Calculated properties

We ran r2SCAN+rVV10 on potassium uranium selenide (KU2Se6) (C2/m) and found that its density is 6.71 g/cm³ and its cohesive energy is 4.61 eV/atom.
When magnesium beryllium telluride (MgBe2Te3) (Cmc21) is calculated with r2SCAN+rVV10, the density is 4.58 g/cm³, the energy above competing phases is 34 meV/atom and the cohesive energy is 3.47 eV/atom.
We ran HSE06+D3 on methane (CH4) (I-43m) (at 1.5 GPa) (remark: doubtful: the pseudopotential, basis or grid may have caused an error) and found that its density is 0.699 g/cm³.
When barium cobalt nickel phosphide (Ba2CoNi3P8) (P-4m2) is calculated with r2SCAN meta-GGA, the density is 5.166 g/cm³, the mean distance to the nearest neighbour is 2.341 Å, the lattice constant a is 6.526 Å, the lattice constant c is 5.717 Å and the mean distance from the Co site to its 4 nearest neighbours is 2.166 Å.
We ran r2SCAN meta-GGA on InNOZn (Pca21) and found that its density is 6.38 g/cm³, its energy above competing phases is 33 meV/atom and its cohesive energy is 3.71 eV/atom.
When MnPd7 intermetallic (P-6m2) is calculated with r2SCAN meta-GGA, the density is 11.07 g/cm³, the cohesive energy is 4.16 eV/atom and the states at Fermi level is 1.051 per eV per atom.
We ran r2SCAN meta-GGA on AlB2-type yttrium disilicide and found that its density is 4.20 g/cm³, its energy above competing phases is 96 meV/atom, its cohesive energy is 5.03 eV/atom and its states at Fermi level is 0.61 per eV per atom. Experiment gives it a density of 4.265 g/cm³ (hexagonal, X-ray).
We ran r2SCAN+rVV10 on bismuth manganese vanadium telluride (BiMnV2Te2) (P-3m1) and found that its density is 7.41 g/cm³, its cohesive energy is 3.84 eV/atom and its states at Fermi level is 0.211 per eV per atom.
When CsMgO4SnTl (R3c) is calculated with r2SCAN meta-GGA, the density is 5.96 g/cm³, the energy above competing phases is 92 meV/atom and the cohesive energy is 4.19 eV/atom.
When amorphous Sb7Te79S14 is calculated with r2SCAN+rVV10 (remark: a learned potential made the glass), the density is 5.458 g/cm³, the Young's modulus is 18.9 GPa, the mean coordination is 2.30, the mean bond length is 2.758 Å and the formation energy is 0.0836 eV/atom.
We ran r2SCAN meta-GGA on Ta2Mn3Ir intermetallic (R-3m) and found that its density is 13.48 g/cm³, its energy above competing phases is 28 meV/atom, its cohesive energy is 5.75 eV/atom and its states at Fermi level is 0.83 per eV per atom.
When Y5MgIn3 intermetallic (P63/mcm) is calculated with r2SCAN meta-GGA, the density is 5.44 g/cm³, the energy above competing phases is 10 meV/atom, the cohesive energy is 3.79 eV/atom and the states at Fermi level is 0.56 per eV per atom.
We ran r2SCAN meta-GGA on cubic mercury telluride (F-43m) and found that its density is 7.69 g/cm³, its energy above competing phases is -197 meV/atom, its cohesive energy is 1.56 eV/atom and its states at Fermi level is 0.01 per eV per atom. When it is measured, the density is 8.07 g/cm³ (zincblende) and the cohesive energy is 71.7 kcal/mol, or 1.55 eV per atom.
When potassium gallium telluride (K3GaTe3) (P21/c) is calculated with r2SCAN+rVV10, the density is 3.67 g/cm³, the energy above competing phases is 5 meV/atom and the cohesive energy is 2.94 eV/atom.
We ran r2SCAN meta-GGA on LuHfIr2 (P4/mmm) and found that its density is 16.96 g/cm³, its energy above competing phases is 12 meV/atom, its cohesive energy is 7.26 eV/atom and its states at Fermi level is 0.43 per eV per atom.
When SrMgFe2 intermetallic (P4/nmm) is calculated with r2SCAN meta-GGA, the density is 3.84 g/cm³, the energy above competing phases is 64 meV/atom, the cohesive energy is 3.19 eV/atom and the states at Fermi level is 0.80 per eV per atom.